First-principles data

Ca2GdO3 (P-3m1); DFT-r2SCAN; shear modulus μ: 83.0 GPa; Young's modulus E: 205 GPa; lateral contraction ratio ν: 0.23; crystal density: 5.65 g/cm³; modulus of hydrostatic compression: 129 GPa; universal elastic anisotropy index: 0.15
W2Mn2Fe2GaAl (P-4m2); DFT-r2SCAN; shear modulus μ: 101 GPa; Young's modulus E: 251 GPa; lateral contraction ratio ν: 0.24; crystal density: 10.8 g/cm³; modulus of hydrostatic compression: 164 GPa; universal elastic anisotropy index: 0.79
hexagonal tungsten silicide (P6222); DFT-PBEsol; shear modulus μ: 158 GPa; Young's modulus E: 388 GPa; vs experimental value: WSi2 (I4/mmm): shear modulus = 204 GPa, Young's modulus = 468 GPa
C5H6FN3O3 (P21/m); r²SCAN+rVV10; shear modulus μ: 7.4 GPa; Young's modulus E: 19.7 GPa; lateral contraction ratio ν: 0.32; crystal density: 1.75 g/cm³; modulus of hydrostatic compression: 14.7 GPa; universal elastic anisotropy index: 19
Bi2InTe4 (R-3m); r²SCAN+rVV10; shear modulus μ: 14 GPa; Young's modulus E: 36 GPa
Cr3NiSi4 (R3); DFT-r2SCAN; shear modulus μ: 112 GPa; Young's modulus E: 270 GPa
MgSb2Se4 (C2/m); r²SCAN+rVV10; shear modulus μ: 9.3 GPa; Young's modulus E: 24.1 GPa; lateral contraction ratio ν: 0.30; crystal density: 4.88 g/cm³; modulus of hydrostatic compression: 12.6 GPa; universal elastic anisotropy index: 13
BaBeAsH (P4/nmm); DFT-r2SCAN; shear modulus μ: 34.0 GPa; Young's modulus E: 83.9 GPa; lateral contraction ratio ν: 0.23; crystal density: 4.77 g/cm³; modulus of hydrostatic compression: 52.5 GPa; universal elastic anisotropy index: 0.23
C8H10CdClN5O2S2 (P21); r²SCAN+rVV10; shear modulus μ: 9.3 GPa; Young's modulus E: 24.2 GPa; lateral contraction ratio ν: 0.30; crystal density: 2.23 g/cm³; modulus of hydrostatic compression: 19.7 GPa; universal elastic anisotropy index: 0.91
Y6BiSb3As2 (C2/m); r²SCAN+rVV10; shear modulus μ: 44.5 GPa; Young's modulus E: 110 GPa; lateral contraction ratio ν: 0.24; crystal density: 6.20 g/cm³; modulus of hydrostatic compression: 69.6 GPa; universal elastic anisotropy index: 0.90
BaAu2ZnGa (I-4m2); DFT-r2SCAN; shear modulus μ: 13.5 GPa; Young's modulus E: 37.9 GPa; lateral contraction ratio ν: 0.40; crystal density: 9.62 g/cm³; modulus of hydrostatic compression: 63.9 GPa; universal elastic anisotropy index: 3.9
Sr6MgW4O18 (P1); r²SCAN+U; shear modulus μ: 39.0 GPa; Young's modulus E: 102 GPa; lateral contraction ratio ν: 0.31; crystal density: 6.24 g/cm³; modulus of hydrostatic compression: 85.5 GPa; universal elastic anisotropy index: 0.45
RbNi2F6 (Fd-3m); r²SCAN+U; shear modulus μ: 31.6 GPa; Young's modulus E: 81.4 GPa; lateral contraction ratio ν: 0.29; crystal density: 4.13 g/cm³; modulus of hydrostatic compression: 64.4 GPa; universal elastic anisotropy index: 0.01
Nd7CO10 (P-1); DFT-r2SCAN; shear modulus μ: 45 GPa; Young's modulus E: 122 GPa
BeAl2B2 (Cmmm); DFT-r2SCAN; shear modulus μ: 108 GPa; Young's modulus E: 263 GPa
ditungsten trinitride (Cm); DFT-r2SCAN; shear modulus μ: 197 GPa; Young's modulus E: 481 GPa
V2Ru (P-3m1); DFT-r2SCAN; shear modulus μ: 114 GPa; Young's modulus E: 299 GPa; lateral contraction ratio ν: 0.30; crystal density: 8.52 g/cm³; modulus of hydrostatic compression: 254 GPa; universal elastic anisotropy index: 0.51
VPd6Au2 (P-62m); DFT-r2SCAN; shear modulus μ: 43.9 GPa; Young's modulus E: 121 GPa; lateral contraction ratio ν: 0.38; crystal density: 12.9 g/cm³; modulus of hydrostatic compression: 167 GPa; universal elastic anisotropy index: 0.77
OsC6N4H8Cl4 (P-1); r²SCAN+rVV10; shear modulus μ: 7.5 GPa; Young's modulus E: 19.6 GPa; lateral contraction ratio ν: 0.30; crystal density: 2.80 g/cm³; modulus of hydrostatic compression: 15.6 GPa; universal elastic anisotropy index: 1.9
Zn2Al2Te5 (C2); r²SCAN+rVV10; shear modulus μ: 22 GPa; Young's modulus E: 55 GPa
CoRh (P-6m2); DFT-r2SCAN; shear modulus μ: 113 GPa; Young's modulus E: 293 GPa; lateral contraction ratio ν: 0.30; crystal density: 10.7 g/cm³; modulus of hydrostatic compression: 243 GPa; universal elastic anisotropy index: 0.09
MgSn2Sb2 (Cmc21); r²SCAN+rVV10; shear modulus μ: 15 GPa; Young's modulus E: 39 GPa
AgSnP2Se6 (C2); r²SCAN+rVV10; shear modulus μ: 12.9 GPa; Young's modulus E: 33.4 GPa; lateral contraction ratio ν: 0.29; crystal density: 5.01 g/cm³; modulus of hydrostatic compression: 24.6 GPa; universal elastic anisotropy index: 1.7
Sc3Rh2Sn (P4/mmm); DFT-r2SCAN; shear modulus μ: 45.4 GPa; Young's modulus E: 119 GPa; lateral contraction ratio ν: 0.32; crystal density: 6.81 g/cm³; modulus of hydrostatic compression: 107 GPa; universal elastic anisotropy index: 0.66